Computed values

With DFT-r2SCAN, we obtain for orthorhombic Ti2VSi6 (C222, orthorhombic) a TCR at room temperature of 0.43 % per K, a resistivity ρ at T = 77 K of 0.84 uOhm cm, a lowest 8 nm nanowire resistivity among the three axes at room temperature of 28 uOhm cm, a current-weighted MFP at room temperature of 14 nm, a Drude relaxation time at room temperature of 20 fs and a Wiedemann–Franz estimate of κ_e at room temperature of 52 W/m·K.
Calculations on tetragonal Ni2ZnAl (P4/mmm, tetragonal) with DFT-r2SCAN yield a TCR at room temperature of 0.36 % per K, a resistivity ρ at T = 77 K of 1.3 uOhm cm, a lowest 8 nm nanowire resistivity among the three axes at room temperature of 18 uOhm cm, a current-weighted MFP at room temperature of 12 nm, a Drude relaxation time at room temperature of 15 fs and a Wiedemann–Franz estimate of κ_e at room temperature of 93 W/m·K.
With PBEsol + spin-orbit coupling, we obtain for ScZrSnC (P63mc) a TCR at room temperature of 0.41 % per K, a resistivity ρ at T = 77 K of 1.7 uOhm cm, a lowest 8 nm nanowire resistivity among the three axes at room temperature of 22 uOhm cm, a current-weighted MFP at room temperature of 15 nm, a Drude relaxation time at room temperature of 25 fs and a Wiedemann–Franz estimate of κ_e at room temperature of 48 W/m·K.